Simulation summary

DFT (r2SCAN) predicts that Zr6WTe2 [P-62m] has an E above hull of 83 meV/atom, a cohesive energy of 5.63 eV/atom, an electronic DOS g(E_F) of 0.72 per eV per atom, a Sommerfeld parameter γ from the bare DOS at E_F of 15.21 mJ/(mol K²), a density ρ of 8.24 g/cm³ and a formation energy per atom including spin-orbit coupling of -0.439 eV/atom.
DFT (r2SCAN) predicts that NbMnSi [P-62m] has a C_V at 50 K of 8.4 J/(mol K), a C_V at 100 K of 31.5 J/(mol K), a C_V at 200 K of 56.4 J/(mol K), a C_V at 298 K of 65.4 J/(mol K), a C_V at 600 K of 72.3 J/(mol K) and a C_V at 1000 K of 73.8 J/(mol K).
DFT (r2SCAN) predicts that Mg3Ag13 [P4mm] has an E above hull of 0.0 meV/atom, a cohesive energy of 2.75 eV/atom, an electronic DOS g(E_F) of 0.25 per eV per atom, a Sommerfeld parameter γ from the bare DOS at E_F of 9.6 mJ/(mol K²) and a density ρ of 8.80 g/cm³.
PBEsol+DMFT predicts that PdNiGaAl [P4mm] has an electronic specific heat coefficient C_el/T of 3.580 mJ/(mol K²).
DFT (r2SCAN) gives Tm2NiAs2 [P63/mmc] an E above hull of 28 meV/atom, an electronic DOS g(E_F) of 0.21 per eV per atom, a Sommerfeld parameter γ from the bare DOS at E_F of 2.45 mJ/(mol K²) and a density ρ of 9.22 g/cm³.
DFT (r2SCAN) gives Ca2AgN [R3m] an E above hull of 53 meV/atom, a cohesive energy of 3.61 eV/atom, an electronic DOS g(E_F) of 0.09 per eV per atom, a Sommerfeld parameter γ from the bare DOS at E_F of 0.84 mJ/(mol K²) and a density ρ of 4.09 g/cm³.
r2SCAN, quasi-harmonic to first order, at constant pressure, with the electrons' part, if any predicts that Co13Ni16 [I-43m] has a constant-pressure heat capacity C_p at 300 K computed with the r2SCAN functional of 696 J/(mol K).
DFT (r2SCAN) predicts that Pd9Ag2Sn [P4/mmm] has an E above hull of 25 meV/atom, a cohesive energy of 4.01 eV/atom, an electronic DOS g(E_F) of 0.85 per eV per atom, a Sommerfeld parameter γ from the bare DOS at E_F of 24.0 mJ/(mol K²), a density ρ of 11.45 g/cm³ and a formation energy per atom including spin-orbit coupling of -0.180 eV/atom.